Computed values

r2SCAN meta-GGA run on CaZr2N3 (No. 164) finished: least plasma energy over polarisations = 2.79 eV, ratio of the second-greatest to the greatest of the three principal plasma energies = 1, share of sunlight that a flat surface absorbs = 54 %, transmittance of daylight through a film 10 nm thick = 84 %, plasmonic quality −ε1/ε2 at 633 nm = 0.00, reflectance at 633 nm = 18 %